Computed values

When Ag1 Br2 Cs1 [Cmcm] is calculated with optB86b-vdW, the unit cell volume is 531.5 Å³ and the number of atoms in the cell is 16.
We ran DFT (PBEsol) on Ba3 O9 W2 [R3̄m] and found that its unit cell volume (hexagonal axes) is 583.9 Å³ and its number of formula units Z is 3.
When Ca2 Cl5 Rb1 [Immm] is calculated with PET-OMAD-S (machine-learned potential), the unit cell volume (Z = 2) is 420.8 Å³ and the volume per atom is 26.30 Å³.
We ran HSE06 hybrid DFT on Ga1 Ir2 Ti1 [Fm3̄m] and found that its unit cell volume is 228.7 Å³, its number of formula units Z is 4 and its volume per atom is 14.30 Å³.
When Se1 Zr1 [P4/nmm] is calculated with r2SCAN meta-GGA, the unit cell volume is 83.52 Å³ and the number of formula units Z is 2.
We ran DFT (PBEsol) on Ni4 Sb1 Zn1 [C2/m] and found that its unit cell volume (Z = 2) is 147.0 Å³.
When N2 Ti1 Zr1 [P4/mmm] is calculated with DFT (PBEsol), the unit cell volume is 42.76 Å³ and the number of atoms in the cell is 4.
When Hf3 Sn1 Te8 [P3̄m1] is calculated with PBE+D3(BJ), the unit cell volume (12 atoms) is 352.1 Å³.